Mo2Os (Cmcm); r²SCAN; unit cell volume (12 atoms): 183.2 Å³; volume per atom: 15.27 Å³
InNbF5 (Imma); r²SCAN; unit-cell volume: 514.4 Å³; number of atoms in the cell: 28; volume per atom: 18.37 Å³
Al2 Cd3 O6 (R3m); MACE-MPA-0 (machine-learned potential); unit cell volume (hexagonal axes, Z = 3): 425.5 Å³; volume per atom: 12.89 Å³
Co1 O6 Sn2 Zn1 (R3); MACE-MPA-0 (machine-learned potential); unit cell volume (hexagonal axes, 30 atoms): 357.3 Å³
Na2ThF6 (P-31m); GGA-PBEsol; cell volume: 141.7 Å³; number of atoms in the cell: 9
Ni1 Pt2 Ta3 (P21/m); GGA-PBEsol; conventional cell volume: 191.0 Å³; number of atoms in the cell: 12; volume per atom: 15.92 Å³
Ba2 La1 O6 Ta1 (C2/m); HSE; cell volume: 321.9 Å³; number of atoms in the cell: 20
Au1 Sr2 Zn1 (Amm2); PET-MAD-S 1.6 (machine-learned potential); volume of the conventional unit cell (8 atoms): 240.7 Å³